DFT results

LDA run on cubic SiGeO₄ in F-43m, no. 216 finished: unit cell volume = 452.7 Å³, number of formula units Z = 4
r2SCAN0 run on rhombohedral Na₂SrGeS₄ in R3c, no. 161 finished: unit cell volume (hexagonal axes, Z = 18) = 3345 Å³
HSE06+D3 run on KInS2 in I4/mcm finished: unit cell volume = 381.1 Å³, number of atoms in the cell = 16
vdW-DF-cx run on tetragonal ThOSe in P4/nmm, no. 129 finished: unit cell volume = 112.8 Å³, number of atoms in the cell = 6, volume per atom = 18.80 Å³
GGA-PBE run on Ta4TiNbC2N4 in P3m1 finished: unit cell volume (12 atoms) = 132.2 Å³
GGA-PBEsol run on orthorhombic OsSnS in Pmn2₁, no. 31 finished: unit cell volume = 107.3 Å³, number of formula units Z = 2
GGA-PBEsol run on delafossite AgAlO₂ in R-3m, no. 166 finished: unit cell volume (hexagonal axes) = 131.4 Å³, number of formula units Z = 3, volume per atom = 10.95 Å³
PET-OMat-S (machine-learned potential) run on trigonal Al₆N₅As in P3m1, no. 156 finished: unit cell volume (Z = 1) = 150.6 Å³
HSE run on Na2CuAsS4 in I-42m finished: unit cell volume = 370.3 Å³, number of atoms in the cell = 16
r²SCAN run on tetragonal Tl₂Sb in I4/mmm, no. 139 finished: unit cell volume (6 atoms) = 185.8 Å³
r²SCAN run on orthorhombic In₅AsSb₄ in Imm2, no. 44 finished: unit cell volume (20 atoms) = 676.3 Å³
HSE run on tetragonal BaHAt in P4/nmm, no. 129 finished: unit cell volume = 185.6 Å³, number of formula units Z = 2